DFT results

With r²SCAN, we obtain for hexagonal intermetallic Ti3Ir2Zn3 [P-62m] a mean Bader charge (Ti) of 1.44 e, a mean Bader charge (Ir) of -1.79 e and a mean Bader charge (Zn) of -0.25 e.

With r²SCAN, we obtain for orthorhombic intermetallic La11Zn4Al9 [Cmmm] a magnetisation of 0.020 T and a spin polarisation at Fermi level of 6 %.